First-principles data

| formula | space group | system | method | remark | result |
|---|---|---|---|---|---|
| triclinic CuGeF6 | P-1 | T = 300 K | r2SCAN meta-GGA | - | median MFP of heat-carrying phonons 14 nm; median vg (heat carriers) 2.5 km s⁻¹; median τph (heat carriers) 5.1 ps |
| beta-trisilicon tetranitride | P6_3/m | palladium interstitial (Pd_{i}) | HSE06 hybrid DFT | - | (2+/1+) charge transition level above the VBM 0.35 eV; (2+/1+) charge transition level below the CBM 5.42 eV; (1+/0) charge transition level above the VBM 2.02 eV; (1+/0) charge transition level below the CBM 3.75 eV; (0/1-) charge transition level above the VBM 5.13 eV; (0/1-) charge transition level below the CBM 0.64 eV |
| orthorhombic FeRh4Pt5 | Pmmm | - | r2SCAN meta-GGA | - | 3d orbital population per Fe atom (occupied states) 6.4; centroid of the occupied Fe 3d PDOS (EF = 0) -3.59 eV; 4d orbital population per Rh atom (occupied states) 8.2; centroid of the occupied Rh 4d PDOS (EF = 0) -2.76 eV; 5d orbital population per Pt atom (occupied states) 8.9; centroid of the occupied Pt 5d PDOS (EF = 0) -3.79 eV |
| rhombohedral Cu3Al | R-3m | - | r2SCAN meta-GGA | - | unscreened Drude plasma frequency ħω_p 7.97 eV; unscreened plasma energy (minimum over polarisation directions) 7.91 eV; ħω of the lowest plasmon 15.00 eV; LSPR quality factor −ε′/ε″ (λ = 633 nm) 1.9; solar energy absorption of an opaque layer 26 %; T_lum (film thickness 10 nm) 48 % |
| monoclinic Na2SnCl4F2 | C2/m | - | r2SCAN meta-GGA | - | highest zone-center phonon frequency of the computed cell 478.2 cm^-1 |
| rhombohedral RbAgB2Br8 | R-3 | - | r2SCAN+rVV10 shifted to the HSE06 gap | - | long-wavelength refractive index 1.89; electronic contribution to the dielectric constant 3.57; index of refraction n for 589 nm light 1.93; static electronic birefringence 0.008; birefringence Δn at 589 nm 0.008; Abbe value 34 |
| tetragonal FeCo2Ni9 | P4/mmm | - | r2SCAN meta-GGA | - | magnetic moment 1.1 μB per atom |
| trigonal LaScCu2Si2 | P-3m1 | - | r2SCAN meta-GGA | - | intraband plasma frequency 2.78 eV; r.m.s. Fermi speed 3.98 ×10⁵ m/s; bulk resistivity × electron mean free path 27.6 ×10⁻¹⁶ Ω m²; minimum plasma energy ħω_p 1.92 eV; plasma frequency along the direction where it is highest 3.13 eV; best-axis ρλ 23.1 ×10⁻¹⁶ Ω m² |
| monoclinic Cu2CdSnSeTe3 | Cm | [010] axis strained uniaxially by +3% | MACE-MPA-0 (machine-learned potential) | without LO-TO splitting | highest Γ-point phonon frequency 186 cm^-1 |
| monoclinic BaNiZn11 | C2/m | - | r2SCAN meta-GGA | - | Ba 5d partial density of states at the Fermi level per eV per Ba atom 1.25; Ni 3d partial density of states at the Fermi level per eV per Ni atom 0.89; Zn 3d partial density of states at the Fermi level per eV per Zn atom 0.009 |
| tetragonal BiGa2S4 | P4/nnc | sulfur-site vacancy (V_{S}) | r2SCAN with HSE06 band edges | - | zero-phonon transition energy for electron capture by the q = +2 defect 1.75 eV; lattice relaxation energy for electron capture by the +2 charge state 1.13 eV; average phonon energy for electron capture in charge state +2 11 meV; Huang–Rhys factor (lower bound) for electron capture in the +2 charge state 99.1; classical ΔEb for nonradiative electron capture at charge +2 0.09 eV; emission peak energy for radiative electron capture in charge state +2 0.62 eV |
| orthorhombic FeCoP | Pnma | - | r2SCAN meta-GGA | - | mean coefficient of linear thermal expansion at 100 K 7.1 ×10⁻⁶ K⁻¹; mean coefficient of linear thermal expansion at 200 K 12.6 ×10⁻⁶ K⁻¹; mean coefficient of linear thermal expansion at room temperature 14.5 ×10⁻⁶ K⁻¹; mean coefficient of linear thermal expansion at 400 K 15.4 ×10⁻⁶ K⁻¹; mean coefficient of linear thermal expansion at 500 K 16.0 ×10⁻⁶ K⁻¹ |